{"compound": "VPd12Al3", "space_group": "P4/mmm, #123", "method": "r²SCAN", "d ln μ/d ln V of the magnetic moment μ": 4.50, "hydrostatic bulk modulus [GPa]": 181}
{"compound": "Ni5Cu2Al", "space_group": "I4/mmm, #139", "method": "r²SCAN", "d ln μ/d ln V of the magnetic moment μ": 1.87, "hydrostatic bulk modulus [GPa]": 195}
{"compound": "Mn2FeAl", "space_group": "Imm2, #44", "method": "r²SCAN", "d ln μ/d ln V of the magnetic moment μ": 1.10}
{"compound": "ZrFeNi4", "space_group": "F-43m, #216", "method": "r²SCAN", "d ln μ/d ln V of the magnetic moment μ": 0.60, "hydrostatic bulk modulus [GPa]": 191}
{"compound": "Mn2WSe4", "space_group": "P1, #1", "method": "r²SCAN", "d ln μ/d ln V of the magnetic moment μ": 0.69, "hydrostatic bulk modulus [GPa]": 34.1}
{"compound": "Sc2VCo5B2", "space_group": "P4/mbm, #127", "method": "r²SCAN", "d ln μ/d ln V of the magnetic moment μ": 2.43, "hydrostatic bulk modulus [GPa]": 197}
{"compound": "Mn3B", "space_group": "Cmcm", "method": "r²SCAN", "d ln μ/d ln V of the magnetic moment μ": 1.36, "hydrostatic bulk modulus [GPa]": 112}
{"compound": "SrCoIrAs2", "space_group": "I-4m2, #119", "method": "r²SCAN", "d ln μ/d ln V of the magnetic moment μ": 1.11, "hydrostatic bulk modulus [GPa]": 75.7}
{"compound": "Ti6CoP2", "space_group": "P-62m, #189", "method": "r²SCAN", "d ln μ/d ln V of the magnetic moment μ": 8.48, "hydrostatic bulk modulus [GPa]": 155}
{"compound": "SrCaN4", "space_group": "C2, #5", "method": "r²SCAN", "d ln μ/d ln V of the magnetic moment μ": 1.18, "hydrostatic bulk modulus [GPa]": 68.3}
{"compound": "BaSr2RuO5", "space_group": "Immm, #71", "method": "r²SCAN", "d ln μ/d ln V of the magnetic moment μ": 0.12, "hydrostatic bulk modulus [GPa]": 117}
{"compound": "SrFeC", "space_group": "P4/nmm, #129", "method": "r2SCAN+rVV10", "d ln μ/d ln V of the magnetic moment μ": 2.13, "hydrostatic bulk modulus [GPa]": 57.9}
{"compound": "LaNiRhAsP", "space_group": "P4/nmm", "method": "r²SCAN", "d ln μ/d ln V of the magnetic moment μ": 4.66, "hydrostatic bulk modulus [GPa]": 141}
{"compound": "Y2Co4AlGe3", "space_group": "P-4m2, #115", "method": "r²SCAN", "d ln μ/d ln V of the magnetic moment μ": 5.60, "hydrostatic bulk modulus [GPa]": 115}
{"compound": "TiMnCo2Ir2In2", "space_group": "P-4m2, #115", "method": "r²SCAN", "d ln μ/d ln V of the magnetic moment μ": 0.98, "hydrostatic bulk modulus [GPa]": 173}
{"compound": "Y3FeCo6Ni2", "space_group": "R-3m, #166", "method": "r²SCAN", "d ln μ/d ln V of the magnetic moment μ": 0.93}
{"compound": "MnCu4Sn", "space_group": "F-43m, #216", "method": "r²SCAN", "d ln μ/d ln V of the magnetic moment μ": 0.27, "hydrostatic bulk modulus [GPa]": 126}
{"compound": "BiCrIrO6", "space_group": "P42nm", "method": "r2SCAN+U", "d ln μ/d ln V of the magnetic moment μ": 0.74, "hydrostatic bulk modulus [GPa]": 182}
{"compound": "Ta3Se4S2", "space_group": "P3m1, #156", "method": "r2SCAN+rVV10", "d ln μ/d ln V of the magnetic moment μ": 0.73, "hydrostatic bulk modulus [GPa]": 34.2}
{"compound": "Ti6GaAl", "space_group": "P-6m2", "method": "r²SCAN", "d ln μ/d ln V of the magnetic moment μ": 11.1, "hydrostatic bulk modulus [GPa]": 116}
{"compound": "Pr2Ni7", "space_group": "R-3m", "method": "r²SCAN", "remark": "4f moments left out", "d ln μ/d ln V of the magnetic moment μ": 2.28, "hydrostatic bulk modulus [GPa]": 136}
{"compound": "Co2Ni2Ir5", "space_group": "C2/m, #12", "method": "r²SCAN", "d ln μ/d ln V of the magnetic moment μ": 1.71, "hydrostatic bulk modulus [GPa]": 282}
{"compound": "Cr21Fe2C6", "space_group": "Fm-3m", "method": "r²SCAN", "d ln μ/d ln V of the magnetic moment μ": 3.81, "hydrostatic bulk modulus [GPa]": 236}
{"compound": "HoFeSi", "space_group": "P4/nmm, #129", "method": "r²SCAN", "remark": "4f moments left out", "d ln μ/d ln V of the magnetic moment μ": 0.27, "hydrostatic bulk modulus [GPa]": 99.3}
{"compound": "CrFe5", "space_group": "C2/m, #12", "method": "r²SCAN", "d ln μ/d ln V of the magnetic moment μ": 0.94, "hydrostatic bulk modulus [GPa]": 152}
{"compound": "SrLa3Co8P8", "space_group": "P4/mmm", "method": "r²SCAN", "d ln μ/d ln V of the magnetic moment μ": 0.85, "hydrostatic bulk modulus [GPa]": 109}
{"compound": "La2MgIrO6", "space_group": "P2_1/c, #14", "method": "r²SCAN", "d ln μ/d ln V of the magnetic moment μ": 0.43, "hydrostatic bulk modulus [GPa]": 158}
{"compound": "Y3CrGa3Ge2", "space_group": "P-62m, #189", "method": "r²SCAN", "d ln μ/d ln V of the magnetic moment μ": 0.77, "hydrostatic bulk modulus [GPa]": 82.1}
{"compound": "LiEu2Si3", "space_group": "C2/m, #12", "method": "r²SCAN", "d ln μ/d ln V of the magnetic moment μ": 0.02, "hydrostatic bulk modulus [GPa]": 55.0}
{"compound": "Ag3CuF8", "space_group": "R-3m, #166", "method": "r²SCAN", "d ln μ/d ln V of the magnetic moment μ": 0.29, "hydrostatic bulk modulus [GPa]": 98.1}
{"compound": "Ba2Rh4InSb3", "space_group": "P-4m2, #115", "method": "r²SCAN", "d ln μ/d ln V of the magnetic moment μ": 2.99, "hydrostatic bulk modulus [GPa]": 93.2}
{"compound": "Zr2Cu3Al", "space_group": "P6_3/mmc, #194", "method": "r²SCAN", "d ln μ/d ln V of the magnetic moment μ": 1.37, "hydrostatic bulk modulus [GPa]": 127}